formula, space group, theory, result
monoclinic OsLi2O5, #5, r²SCAN+rVV10, unit cell volume (Z = 2) 182.2 Å³
tetragonal Co2Ru4NbTa, #139, GGA-PBEsol, unit cell volume (16 atoms) 214.9 Å³; volume per atom 13.43 Å³
LiPdGaF6, P-31c, r²SCAN, unit-cell volume (Z = 2) 204.3 Å³
orthorhombic perovskite lanthanum scandate, -, r²SCAN+rVV10, unit cell volume (Z = 4) 264.2 Å³
monoclinic NbLaSn2O6, #12, AM05, volume of the unit cell (Z = 2) 311.9 Å³; volume per atom 15.60 Å³
orthorhombic ZnAuZr2, #69, GGA-PBEsol, unit cell volume 292.9 Å³; number of atoms in the cell 16
orthorhombic In2NiCa, #63, optPBE-vdW, unit cell volume (Z = 4) 352.0 Å³
L12 Mn3Ir, Pm-3m, r²SCAN+rVV10, cell volume V (Z = 1) 54.84 Å³
hexagonal ZnW6SiSe6, #174, GFN1-xTB (tight binding), unit cell volume 278.7 Å³; number of formula units Z 1
monoclinic AlNb, #12, GGA-PBEsol, volume of the unit cell 133.0 Å³; number of formula units Z 4
triclinic CaGe2O5, -, GGA-PBE, cell volume V (Z = 2) 189.6 Å³
hexagonal PbBiHgHf6, #174, HISS, volume of the unit cell 202.4 Å³; number of atoms in the cell 9; volume per atom 22.49 Å³